Li8In in I4/mmm, No. 139 by GGA-PBEsol (remark: doubtful: the k-mesh, or the interpolation on it, may be too coarse) -> density of states N(E) averaged over approximately EF ± 0.2 eV 0.401 states/eV per atom
Nb8Re in I4/mmm by LDA -> density of states N(E) averaged over approximately EF ± 0.2 eV 1.132 states/eV per atom
IrMn3Ag2 in Pm, No. 6 by HSE -> density of states N(E) averaged over approximately EF ± 0.2 eV 0.389 states/eV per atom, degree of spin polarisation around EF -15.20 %, maximum site-projected spin moment 4.524 Bohr magnetons
CoPtNi3Al3 in Amm2, No. 38, biaxial ε∥ = +1.5%, (010) plane by AM05 -> density of states N(E) averaged over approximately EF ± 0.2 eV 0.643 states/eV per atom
Ti3WRu3Co in P4mm, No. 99 by GGA-PBEsol -> density of states N(E) averaged over approximately EF ± 0.2 eV 0.593 states/eV per atom, degree of spin polarisation around EF -7.84 %, Voigt–Reuss–Hill shear modulus 92.37 GPa, modulus of elasticity (Hill average) 244.9 GPa, elastic modulus C11 360.5 GPa, elastic modulus C12 117.6 GPa
Ni4Zn, (110) film, about 12 Å thick ({210} on the underlying cubic axes), with Cu for the outermost Ni by r²SCAN -> density of states N(E) averaged over approximately EF ± 0.2 eV 0.819 states/eV per atom, degree of spin polarisation around EF -57.04 %, maximum site-projected spin moment 0.559 Bohr magnetons
TaIr4Al5 in P4/mmm, No. 123, (101)-oriented surface, 8.7 Å thick layer by GGA-PBEsol -> density of states N(E) averaged over approximately EF ± 0.2 eV 0.422 states/eV per atom
Ca2N2F in C2/c, No. 15 by LDA -> density of states N(E) averaged over approximately EF ± 0.2 eV 0.290 states/eV per atom